Calculated properties

* ScFe4B4 [P42/n]: DFT-r2SCAN PDOS(E_F) of scandium 3d orbitals per eV per atom of Sc 0.39, PDOS(E_F) of iron 3d orbitals per eV per atom of Fe 0.65, PDOS(E_F) of boron 2p orbitals per eV per atom of B 0.080
* Ti4FeCo [Cmmm]: DFT-r2SCAN bulk modulus B_0 134 GPa